Calculated properties

ZnNi$_{2}$Mn (#47) by DFT (PBEsol) (remark: another spin order may be lower) => net magnetic moment 4.34 μB per formula unit
PbMnSeTe (#99) by TM (remark: not the ground state) => net magnetic moment 5.0 μB per formula unit